Computed values

At the r²SCAN level, RbNbO(P<sub>2</sub>O<sub>7</sub>) (space group P2<sub>1</sub>/c) shows an average Bader volume per Rb atom of 27.1 Å^3, an average Bader volume per Nb atom of 9.3 Å^3, an average Bader volume per P atom of 2.8 Å^3 and an average Bader volume per O atom of 17.0 Å^3.
According to r²SCAN+rVV10, Sr2SnAsP (space group P21/m) has an average Bader volume per Sr atom of 21.1 Å^3, an average Bader volume per Sn atom of 33.8 Å^3, an average Bader volume per As atom of 38.6 Å^3 and an average Bader volume per P atom of 37.1 Å^3.
According to r²SCAN, a (001) slab of hafnium tantalum ruthenium boride Hf<sub>2</sub>TaRu<sub>5</sub>B<sub>2</sub> (space group P4/mbm) (slab: large) has a DFT-r2SCAN adsorption energy of atomic fluorine of -3.09 eV.
At the r²SCAN+rVV10 level, C13H9N7O8S2Zn (space group C2/c) shows a V<sub>zz</sub>(Zn) of 5.61 ×10²¹ V/m², a Zn quadrupolar asymmetry parameter η<sub>Q</sub> of 0.86, a magnitude of the Zn quadrupole coupling constant of 16.6 MHz, a position of the highest-frequency peak in the zinc NQR spectrum of 4.48 MHz, a V<sub>zz</sub>(S) of 17.1 ×10²¹ V/m² and a S quadrupolar asymmetry parameter η<sub>Q</sub> of 0.57.